Task: estimate the PBE+D3(BJ) result for InAlAsSb [Pmm2].
Answer: cell volume V (4 atoms) 113.6 Å³

Q: What does r²SCAN give for tetragonal lead titanium oxide [P4mm]?
A: The cell volume V (Z = 1) is 66.22 Å³.

Task: estimate the LAK result for caesium cadmium bromide [P6_3/mmc].
Answer: cell volume V 355.0 Å³ and number of formula units Z 2

Q: What does HSE give for the calcium manganese technetium oxide CaMnTc2O6 [Pc]?
A: The cell volume V is 225.8 Å³ and the number of formula units Z is 2.